Q: What does r²SCAN+D4 give for NaYbP₂S₆ in P1̄?
A: The unit cell volume is 440.4 Å³, the number of atoms in the cell is 20 and the volume per atom is 22.02 Å³.

Q: What does DFT (r2SCAN) give for B2S3 in Cc?
A: The cell volume (40 atoms) is 1562 Å³.

Q: What does r²SCAN+rVV10 give for the titanium zirconium molybdenum selenide Ti₂ZrMoSe₈ in C2/m?
A: The cell volume is 546.5 Å³ and the number of atoms in the cell is 24.

Q: What does SOGGA11 give for sodium auride (NaAu) in Cmcm?
A: The unit-cell volume (8 atoms) is 175.1 Å³.

Q: What does rigid-ion Morse (force field) give for GeSi₃O₈ in P4̄ (remark: doubtful)?
A: The conventional cell volume is 215.1 Å³ and the number of formula units Z is 1.

Q: What does MACE-MPA-0 (machine-learned potential) give for the hafnium niobium carbide HfNbC₂ in P4/mmm?
A: The cell volume is 47.91 Å³ and the number of formula units Z is 1.

Task: estimate the DFT (r2SCAN) result for PbGeTe₄ in I422.
Answer: cell volume V (12 atoms) 376.0 Å³

Q: What does PET-OMat-S (machine-learned potential) give for the cadmium tin selenide CdSnSe₂ in R3̄m?
A: The volume of the conventional unit cell (hexagonal axes, Z = 3) is 310.5 Å³ and the volume per atom is 25.88 Å³.

Q: What does hybrid DFT (HSE06) give for the beryllium silver tin sulfide BeAg₂SnS₄ in I4̄?
A: The unit-cell volume (16 atoms) is 340.1 Å³.

Task: estimate the DFT (r2SCAN) result for the titanium zirconium bismuth antimonide Ti₄Zr₄Bi₃Sb in Amm2.
Answer: unit cell volume (24 atoms) 527.3 Å³

Task: estimate the r²SCAN+U result for CuCoMnO4 in P4122.
Answer: volume of the conventional unit cell (Z = 4) 273.0 Å³

Task: estimate the r²SCAN+rVV10 result for Y₃GeTaCl₅ in P2₁/m.
Answer: cell volume 2004 Å³, number of formula units Z 8 and volume per atom 25.05 Å³

Task: estimate the MACE-MPA-0 (machine-learned potential) result for SnSiO₄ in P4₁22.
Answer: volume of the conventional unit cell 541.4 Å³ and number of atoms in the cell 24

Task: estimate the MACE-MPA-0 (machine-learned potential) result for Co2Pt2Rh3 in R3m.
Answer: unit cell volume (hexagonal axes) 293.6 Å³ and number of atoms in the cell 21

Q: What does DFT (r2SCAN) give for Li₈Co₇IrC₃₂O₃₂ in P4̄3m?
A: The cell volume is 1392 Å³ and the number of atoms in the cell is 80.

Q: What does r²SCANh give for Ca₁₆AlGe₁₅O₄₈ in P1̄?
A: The unit cell volume (Z = 1) is 820.0 Å³ and the volume per atom is 10.25 Å³.

Q: What does r²SCAN+rVV10 give for Pd₂Ag₄Au₃ intermetallic in C2/m?
A: The cell volume V is 295.9 Å³, the number of atoms in the cell is 18 and the volume per atom is 16.44 Å³.

Q: What does PET-OMat-S (machine-learned potential) give for gallium vanadate (GaVO₄) in Cmmm?
A: The volume of the conventional unit cell is 123.9 Å³ and the number of formula units Z is 2.

Q: What does ωB97X give for GaAl₂PAs₂ in P3m1?
A: The unit-cell volume (6 atoms) is 131.8 Å³.

Q: What does DFT (r2SCAN) give for the barium iridium germanide BaIrGe₃ in I4mm?
A: The conventional cell volume (Z = 2) is 213.2 Å³.

Q: What does hybrid DFT (HSE06) give for the niobium manganese silicide Nb₂Mn₃Si in R3̄m (remark: doubtful: the cells may be in different spin or electronic states, so their differences needn't come from the stated change)?
A: The cell volume V (hexagonal axes) is 279.5 Å³, the number of atoms in the cell is 18 and the volume per atom is 15.53 Å³.

Q: What does DFT (PBEsol) give for Ag3In in I4/mmm?
A: The unit cell volume is 141.8 Å³, the number of atoms in the cell is 8 and the volume per atom is 17.73 Å³.

Q: What does r²SCAN+rVV10 give for Y₄FeAs₄O in Pmmn?
A: The cell volume is 430.2 Å³ and the number of formula units Z is 2.

Task: estimate the DFT (r2SCAN) result for Dy₄RhIn intermetallic in F4̄3m.
Answer: unit cell volume (Z = 16) 2503 Å³ and volume per atom 26.07 Å³

Q: What does PET-OMat-S (machine-learned potential) give for the lead germanide PbGe₇ in Pmm2?
A: The cell volume (Z = 1) is 209.2 Å³.

Q: What does hybrid DFT (HSE06) give for Ba₂Mg(BO₃)₂ in R3̄m?
A: The volume of the unit cell (hexagonal axes, Z = 3) is 412.2 Å³.

Q: What does r²SCAN+rVV10 give for Na2TeO4 in Pbcn?
A: The cell volume V (28 atoms) is 358.4 Å³ and the volume per atom is 12.80 Å³.

Task: estimate the rVV10 result for K₃Ag₃SbAs in R3m.
Answer: unit-cell volume (hexagonal axes, Z = 3) 710.3 Å³ and volume per atom 29.60 Å³

Task: estimate the DFT (r2SCAN) result for LaLi intermetallic in Pm3̄m.
Answer: cell volume V 60.13 Å³ and number of formula units Z 1

Task: estimate the r²SCAN+U result for the lithium copper iron oxide Li₂CuFeO₄ in I4̄m2.
Answer: cell volume V 138.4 Å³ and number of atoms in the cell 16

Q: What does DFT (r2SCAN) give for EuCa2Pb4 in Immm?
A: The unit cell volume is 467.2 Å³ and the number of atoms in the cell is 14.

Task: estimate the hybrid DFT (HSE06) result for WPt₂Ni intermetallic in I4/mmm.
Answer: unit cell volume 111.3 Å³ and number of formula units Z 2